Computed values

Crystal  Symmetry  System  Method  Remark  Result
indium gallium zinc oxide  R3m  negative charge carriers (e⁻)  HSE06 with spin–orbit coupling  -  Seebeck coefficient S at T = 900 K and doping concentration 1e+18 cm⁻³ -459 μV/K; Seebeck coefficient S at T = 900 K and doping concentration 1e+19 cm⁻³ -265 μV/K; Seebeck coefficient S at T = 900 K and doping concentration 1e+20 cm⁻³ -102 μV/K
magnesium palladium fluoride MgPdF$_{6}$  R$\bar{3}$  free holes  r²SCAN with spin–orbit coupling  The holes are so heavy that they may hop rather than move in bands, which the calculation assumes  Seebeck coefficient S at T = 900 K and doping concentration 1e+18 cm⁻³ 872 μV/K; Seebeck coefficient S at T = 900 K and doping concentration 1e+19 cm⁻³ 674 μV/K; Seebeck coefficient S at T = 900 K and doping concentration 1e+20 cm⁻³ 476 μV/K; Seebeck coefficient S at T = 900 K and doping concentration 1e+21 cm⁻³ 277 μV/K
AlSe  P63/mmc  holes  r²SCAN with spin–orbit coupling  -  Seebeck coefficient S at T = 900 K and doping concentration 1e+18 cm⁻³ 630 μV/K; Seebeck coefficient S at T = 900 K and doping concentration 1e+19 cm⁻³ 433 μV/K; Seebeck coefficient S at T = 900 K and doping concentration 1e+20 cm⁻³ 236 μV/K
barium yttrium oxide Ba$_{3}$Y$_{2}$O$_{6}$  I4/mmm  free holes  r²SCAN with spin–orbit coupling  -  Seebeck coefficient S at T = 900 K and doping concentration 1e+18 cm⁻³ 783 μV/K; Seebeck coefficient S at T = 900 K and doping concentration 1e+19 cm⁻³ 585 μV/K; Seebeck coefficient S at T = 900 K and doping concentration 1e+20 cm⁻³ 389 μV/K; Seebeck coefficient S at T = 900 K and doping concentration 1e+21 cm⁻³ 211 μV/K
Ag2MgGeO4  I-4  holes  r²SCAN with spin–orbit coupling  The undoped crystal's own electrons and holes change the coefficient by 10 μV/K or more up to 10¹⁸ per cm³ at 600 K and up to 10²⁰ at 900 K, and the second set's often at heavier doping and lower temperature too. Those values, of which some even have their sign reversed, hang on the gap, and on giving electrons and holes the same relaxation time. r2SCAN usually makes a gap too narrow. HSE06 gives these bands a gap of 1.93 eV  Seebeck coefficient S at T = 900 K and doping concentration 1e+18 cm⁻³ -353 μV/K; Seebeck coefficient S at T = 900 K and doping concentration 1e+19 cm⁻³ 119 μV/K; Seebeck coefficient S at T = 900 K and doping concentration 1e+20 cm⁻³ 437 μV/K; Seebeck coefficient S at T = 900 K and doping concentration 1e+21 cm⁻³ 247 μV/K
half-Heusler titanium cobalt antimonide  F$\bar{4}$3m  negative charge carriers (e⁻)  r²SCAN with spin–orbit coupling  The undoped crystal's own electrons and holes change the coefficient by 10 μV/K or more up to 10¹⁹ per cm³ at 900 K, and the second set's often at heavier doping and lower temperature too. Those values hang on the gap, and on giving electrons and holes the same relaxation time. HSE06 gives these bands a gap of 1.40 eV  Seebeck coefficient S at T = 900 K and doping concentration 1e+18 cm⁻³ -385 μV/K; Seebeck coefficient S at T = 900 K and doping concentration 1e+19 cm⁻³ -618 μV/K; Seebeck coefficient S at T = 900 K and doping concentration 1e+20 cm⁻³ -431 μV/K; Seebeck coefficient S at T = 900 K and doping concentration 1e+21 cm⁻³ -238 μV/K
Cu$_{2}$InBS$_{4}$  I$\bar{4}$  negative charge carriers (e⁻)  HSE06 with spin–orbit coupling  -  Seebeck coefficient S at T = 900 K and doping concentration 1e+18 cm⁻³ -472 μV/K; Seebeck coefficient S at T = 900 K and doping concentration 1e+19 cm⁻³ -279 μV/K; Seebeck coefficient S at T = 900 K and doping concentration 1e+20 cm⁻³ -128 μV/K
Ga2Te5  I4/m  holes  r²SCAN with spin–orbit coupling  The undoped crystal's own electrons and holes change the coefficient by 10 μV/K or more up to 10¹⁸ per cm³ at 900 K, and the second set's often at heavier doping and lower temperature too. Those values hang on the gap, and on giving electrons and holes the same relaxation time. r2SCAN usually makes a gap too narrow. HSE06 gives these bands a gap of 1.44 eV  Seebeck coefficient S at T = 900 K and doping concentration 1e+18 cm⁻³ 626 μV/K; Seebeck coefficient S at T = 900 K and doping concentration 1e+19 cm⁻³ 523 μV/K; Seebeck coefficient S at T = 900 K and doping concentration 1e+20 cm⁻³ 326 μV/K; Seebeck coefficient S at T = 900 K and doping concentration 1e+21 cm⁻³ 129 μV/K